DFT results

* ZrTeSe$_{4}$ (C2/m): HSE06+D3 cell volume (12 atoms) 325.3 Å³
* Cs2SrCaI2Br4 (I4/mmm): DFT-HSE06 cell volume 873.9 Å³, number of atoms in the cell 20